Computed values

Compound	Symmetry	System	Method	Remark	Result
FeZrSi(0 0 1)	Pnma	terminated by Zr over Si	DFT (r2SCAN)	-	magnetization integrated within the sphere around each topmost Fe atom 2.67 Bohr magnetons
PtFe8(3 1 0)	I4/mmm	terminated by 3 Fe over Fe2Pt	DFT (r2SCAN)	-	magnetization integrated within the sphere around each topmost Fe atom 3.17 Bohr magnetons; magnetization integrated within the sphere around each topmost Pt atom 0.45 Bohr magnetons
CrAlF6(01-12)	R-3	terminated by F over 2 F	r2SCAN+U	-	magnetization integrated within the sphere around each topmost Cr atom 2.25 Bohr magnetons
Al12LaO19(10-10)	P6_3mc	terminated by La (out of LaAl6O2) over O, a half-occupied layer of O, Al6O2 (out of LaAl6O2) and 2 O	DFT (r2SCAN)	-	magnetization integrated within the sphere around each topmost La atom 0.00 Bohr magnetons
RhCrTi2(0 0 1)	P4/mmm	terminated by a half-occupied layer of Rh over Ti	DFT (r2SCAN)	-	magnetization integrated within the sphere around each topmost Ti atom 0.39 Bohr magnetons; magnetization integrated within the sphere around each topmost Cr atom 1.74 Bohr magnetons
FeNdSi(0 0 1)	P4/nmm	terminated by Nd over Si	DFT (r2SCAN)	4f moments left out	magnetization integrated within the sphere around each topmost Fe atom 2.31 Bohr magnetons
Ni2CuAgF8(0 1 0)	Cmmm	terminated by F over F and AgCuNi2F4	DFT (r2SCAN)	-	magnetization integrated within the sphere around each topmost Ag atom 0.25 Bohr magnetons; magnetization integrated within the sphere around each topmost Cu atom 0.74 Bohr magnetons; magnetization integrated within the sphere around each topmost Ni atom 1.71 Bohr magnetons
CrPSe3S(1 1 1)	C2/m	terminated by Se over CrS	r2SCAN+rVV10	-	magnetization integrated within the sphere around each topmost Cr atom 2.78 Bohr magnetons